DFT results

Calculations on Ag2Mg2AsO6 (C2/m, no. 12) with r²SCAN yield an energy above the ground-state hull of 88 meV per atom, a cohesive energy Ec of 4.20 eV per atom, a density of states at the Fermi level of 0.23 per eV per atom, an unenhanced Sommerfeld coefficient γ of 6.1 mJ/(mol K²) and a density of 5.41 g/cm3. With r²SCAN+rVV10, we obtain for TiH2Te2 (C2/m, no. 12) an energy above the ground-state hull of 31 meV per atom, a cohesive energy Ec of 3.39 eV per atom, a density of states at the Fermi level of 0.27 per eV per atom, an unenhanced Sommerfeld coefficient γ of 3.15 mJ/(mol K²), a density of 4.40 g/cm3 and a ΔEf with SOC of -0.466 eV per atom. As measured, GdN (Fm-3m) has a density of 9.1 g/cm³ (NaCl type). With r²SCAN, we obtain for GdN (Fm-3m) an energy above the ground-state hull of 0.0 meV per atom, a cohesive energy Ec of 6.18 eV per atom, a density of states at the Fermi level of 0.03 per eV per atom, an unenhanced Sommerfeld coefficient γ of 0.14 mJ/(mol K²) and a density of 9.24 g/cm3. With r²SCAN+U+rVV10, we obtain for CsMgMn2Cl8 (P-3) an energy above the ground-state hull of 110 meV per atom, a density of states at the Fermi level of 0.78 per eV per atom, an unenhanced Sommerfeld coefficient γ of 22.0 mJ/(mol K²) and a density of 2.92 g/cm3. Calculations on SrSc2Zn9 (R-3m, no. 166) with r²SCAN yield an energy above the ground-state hull of 28 meV per atom, a cohesive energy Ec of 2.24 eV per atom, a density of states at the Fermi level of 0.54 per eV per atom, an unenhanced Sommerfeld coefficient γ of 15.4 mJ/(mol K²) and a density of 6.14 g/cm3. With r²SCAN, we obtain for Ga4Al3 (C2/m, no. 12) an energy above the ground-state hull of 117 meV per atom, a cohesive energy Ec of 3.04 eV per atom, a density of states at the Fermi level of 0.34 per eV per atom, an unenhanced Sommerfeld coefficient γ of 5.67 mJ/(mol K²) and a density of 4.88 g/cm3. With r²SCAN, we obtain for MgTi4InN2 (P-6m2, no. 187) an energy above the ground-state hull of 35 meV per atom, a cohesive energy Ec of 5.17 eV per atom, a density of states at the Fermi level of 0.54 per eV per atom, an unenhanced Sommerfeld coefficient γ of 10.16 mJ/(mol K²) and a density of 5.13 g/cm3. With r²SCAN, we obtain for FeNiP (P4/nmm, no. 129) an energy above the ground-state hull of 31 meV per atom, a cohesive energy Ec of 4.64 eV per atom, a density of states at the Fermi level of 0.29 per eV per atom, an unenhanced Sommerfeld coefficient γ of 2.04 mJ/(mol K²) and a density of 7.08 g/cm3. Calculations on W2Ir9Pt (P4/mmm, no. 123) with r²SCAN yield an energy above the ground-state hull of 20 meV per atom, a cohesive energy Ec of 7.38 eV per atom, a density of states at the Fermi level of 0.56 per eV per atom, an unenhanced Sommerfeld coefficient γ of 16.0 mJ/(mol K²), a density of 21.87 g/cm3 and a ΔEf with SOC of -0.224 eV per atom. Calculations on Sr2Pd4CuAs3 (P-4m2, no. 115) with r²SCAN yield an energy above the ground-state hull of 46 meV per atom, a cohesive energy Ec of 4.00 eV per atom, a density of states at the Fermi level of 0.48 per eV per atom, an unenhanced Sommerfeld coefficient γ of 11.2 mJ/(mol K²) and a density of 7.61 g/cm3. Calculations on La2Al2I (P6_3/mmc, no. 194) with r²SCAN+rVV10 yield an energy above the ground-state hull of 0.0 meV per atom, a cohesive energy Ec of 4.41 eV per atom, a density of states at the Fermi level of 0.36 per eV per atom, an unenhanced Sommerfeld coefficient γ of 4.25 mJ/(mol K²), a density of 5.19 g/cm3 and a ΔEf with SOC of -0.929 eV per atom. With r²SCAN, we obtain for V3Cr2B6 (Cmmm, no. 65) an energy above the ground-state hull of 16 meV per atom, a cohesive energy Ec of 5.98 eV per atom, a density of states at the Fermi level of 0.50 per eV per atom, an unenhanced Sommerfeld coefficient γ of 13.1 mJ/(mol K²) and a density of 5.82 g/cm3. Calculations on Ti2TaCo (P4/mmm, no. 123) with r²SCAN yield an energy above the ground-state hull of 41 meV per atom, a cohesive energy Ec of 5.68 eV per atom, a density of states at the Fermi level of 0.83 per eV per atom, an unenhanced Sommerfeld coefficient γ of 7.84 mJ/(mol K²), a density of 9.02 g/cm3 and a ΔEf with SOC of -0.171 eV per atom. With r²SCAN, we obtain for Ba3Al2SnSi (Imm2, no. 44) an energy above the ground-state hull of 23 meV per atom, a cohesive energy Ec of 3.57 eV per atom, a density of states at the Fermi level of 0.36 per eV per atom, an unenhanced Sommerfeld coefficient γ of 5.95 mJ/(mol K²), a density of 4.29 g/cm3 and a ΔEf with SOC of -0.539 eV per atom. With r²SCAN, we obtain for La2Ge5 (Cmmm, no. 65) an energy above the ground-state hull of 93 meV per atom, a cohesive energy Ec of 4.46 eV per atom, a density of states at the Fermi level of 0.29 per eV per atom, an unenhanced Sommerfeld coefficient γ of 4.83 mJ/(mol K²) and a density of 6.42 g/cm3. Calculations on Mn2CoSi (I4/mmm, no. 139) with r²SCAN yield an energy above the ground-state hull of 52 meV per atom, a cohesive energy Ec of 4.30 eV per atom, a density of states at the Fermi level of 0.31 per eV per atom, an unenhanced Sommerfeld coefficient γ of 2.88 mJ/(mol K²) and a density of 7.15 g/cm3.